Simulation summary

| crystal | space group | functional | result |
|---|---|---|---|
| monoclinic ScAlTa$_2$O$_8$ | P2/m | r2SCAN meta-GGA | lowest zone-centre optic mode frequency (negative when imaginary) 43.81 cm⁻¹ |
| orthorhombic Li$_4$Ba$_3$As$_4$ | Immm | r2SCAN meta-GGA | volume 24.4 Å^3/atom |
| hexagonal Ta$_4$GaGeC$_2$ | P$\bar{6}$m2 | r2SCAN meta-GGA | phonon-limited in-plane resistivity ρ$_{ab}$ at 300 K 17.12 μΩ·cm; c-axis resistivity due to electron-phonon scattering at 300 K 62.85 μΩ·cm; e-ph coupling constant 0.431; mean free path l$_e$ of conduction electrons at 300 K 6.901 nm |
| trigonal Rh$_2$Al$_3$ | P$\bar{3}$m1 | PBEsol+DMFT | largest local d moment surviving at long times in the paramagnet 0.054 Bohr magnetons; max. instantaneous d moment 1.094 Bohr magnetons |
| monoclinic AgCrTe$_4$ | P2/m | r2SCAN+rVV10 | K$_0$ 36 GPa |
| tetragonal CaMg$_2$Al$_2$ | I4/mmm | r2SCAN meta-GGA | plasma frequency 5.13 eV; root-mean-square Fermi velocity 7.42 ×10⁵ m/s; product of electrical resistivity ρ and carrier mean free path λ 14.7 ×10⁻¹⁶ Ω m²; plasma frequency along the direction where it is lowest 3.79 eV; largest principal plasma frequency 5.68 eV; ρλ product along the best axis 12.1 ×10⁻¹⁶ Ω m² |
| NaCl-type AlP | - | r2SCAN-L | volume 16.0 Å^3/atom |
| monoclinic Ge$_5$Se$_6$ | C2/m | r2SCAN meta-GGA | interband contribution to ε$_2$ at 3 eV 21; interband contribution to ε$_2$ at 5 eV 6.0 |